First-principles data

Crystal; Space group; Theory; Mean atomic volume [A^3/atom]
AcNi2Ga3; Cmcm, No. 63; r2SCAN; 17.3
Ti2TcH2; I4/mmm, No. 139; r2SCAN; 10.2
TiNbCN; P3m1, No. 156; r2SCAN; 10.7
CoTe; P63/mmc, No. 194; PBE; 17.5